Calculated properties

Crystal	Symmetry	Case	Method	Remark	Result
CsTlCeBr6	P-31c	-	r2SCAN+rVV10 shifted to the HSE06 gap	-	real part of the refractive index at 589 nm with the electric field perpendicular to c 2.15; refractive index at 589 nm for light polarized along c 1.94
alpha-NaMnO2	C2/m	at 600 K	r2SCAN+U	-	median v_g (heat carriers, highest-κ direction) 3.7 km s⁻¹; median relaxation time of heat-carrying phonons along the highest-κ direction 1.4 ps
Cs3RhCl6	C2/m	-	r2SCAN+rVV10	-	energy separation between the two highest valence bands 0.00 eV
YbCu15ZnGa15Te32	P1	-	HSEsol	-	calculated electronic band gap 1.37 eV
ScHf2Pd2	P4/mbm	-	r²SCAN	-	EFG tensor eigenvalue V_zz for Sc 3.99 ×10²¹ V/m²; η_Q(Sc) 0.00; size of the Sc NMR quadrupolar coupling C_Q 21.2 MHz; maximum scandium nuclear quadrupole resonance (NQR) frequency 4.54 MHz; EFG tensor eigenvalue V_zz for Hf 10.6 ×10²¹ V/m²; η_Q(Hf) 0.18
amorphous CaMgSi2O6	-	Ti atom occupying a Mg site (TiMg), site mean, Fermi energy at the valence band edge E_v, reference phases: hexagonal ω titanium and hexagonal close-packed magnesium	r²SCAN	the same calculation in HSE06 failed its lab check; a learned potential made the glass	formation energy in charge state +2 -3.86 eV; formation energy in charge state +1 -1.78 eV; formation energy in charge state 0 1.83 eV; formation energy in charge state -1 6.07 eV
BaSiF6	R-3m	-	r²SCAN	-	dominant Raman mode frequency 666 cm⁻¹; % of total integrated Raman intensity in the dominant peak 49; Raman scattering efficiency of the most intense mode 18 ×10⁻⁹ per cm per sr; Raman efficiency summed over all modes 37 ×10⁻⁹ per cm per sr; ⟨ε_∞⟩ 2.16
RaEuAgS3	C2/m	151Eu Mössbauer spectrum	r2SCAN+rVV10	-	δ(Eu) relative to EuF3 -4.1 mm/s